Simulation summary

Cs5BaTaP4 (Cc)
functional: r2SCAN+rVV10
mean Bader effective charge QB of Cs: 0.69 e
mean Bader effective charge QB of Ba: 1.36 e
mean Bader effective charge QB of Ta: 1.56 e
mean Bader effective charge QB of P: -1.60 e

Ga4AuIrY2 (Amm2)
functional: r2SCAN
mean Bader effective charge QB of Y: 1.71 e
mean Bader effective charge QB of Ir: -1.69 e
mean Bader effective charge QB of Au: -1.48 e
mean Bader effective charge QB of Ga: -0.06 e

InAu6Pd12 (R-3)
functional: r2SCAN
mean Bader effective charge QB of Pd: -0.02 e
mean Bader effective charge QB of Au: -0.11 e
mean Bader effective charge QB of In: 0.89 e

KH7C3O3 (C2/m)
functional: r2SCAN+rVV10
mean Bader effective charge QB of K: 0.87 e
mean Bader effective charge QB of H: 0.16 e
mean Bader effective charge QB of C: 0.56 e
mean Bader effective charge QB of O: -1.24 e

AuVNb6 (Cmmm)
functional: r2SCAN
mean Bader effective charge QB of Nb: 0.24 e
mean Bader effective charge QB of V: 0.23 e
mean Bader effective charge QB of Au: -1.65 e

C16H12Cl2CuN2O6 (P-1)
functional: r2SCAN+rVV10
mean Bader effective charge QB of N: -1.32 e
mean Bader effective charge QB of H: 0.18 e
mean Bader effective charge QB of Cu: 1.21 e
mean Bader effective charge QB of C: 0.18 e
mean Bader effective charge QB of O: -1.11 e
mean Bader effective charge QB of Cl: 1.51 e

C14H28CoN2O16P4 (P-1)
functional: r2SCAN+rVV10
mean Bader effective charge QB of N: -1.19 e
mean Bader effective charge QB of H: 0.33 e
mean Bader effective charge QB of Co: 1.49 e
mean Bader effective charge QB of C: 0.01 e
mean Bader effective charge QB of P: 3.86 e
mean Bader effective charge QB of O: -1.49 e

CuYKS3 (P2_1/m)
functional: r2SCAN+rVV10
mean Bader effective charge QB of K: 0.83 e
mean Bader effective charge QB of Y: 2.01 e
mean Bader effective charge QB of Cu: 0.59 e
mean Bader effective charge QB of S: -1.14 e

IrRh4Ni (Cmc2_1)
functional: r2SCAN
mean Bader effective charge QB of Ni: 0.31 e
mean Bader effective charge QB of Rh: -0.02 e
mean Bader effective charge QB of Ir: -0.21 e

Mn12P5 (I4/m)
functional: r2SCAN
mean Bader effective charge QB of Mn: 0.51 e
mean Bader effective charge QB of P: -1.23 e

Y2Fe5C4 (Fmmm)
functional: r2SCAN
mean Bader effective charge QB of Y: 1.60 e
mean Bader effective charge QB of Fe: 0.45 e
mean Bader effective charge QB of C: -1.36 e

Ti2Rh6H (Fm-3m)
functional: r2SCAN
mean Bader effective charge QB of Ti: 1.57 e
mean Bader effective charge QB of Rh: -0.51 e
mean Bader effective charge QB of H: -0.10 e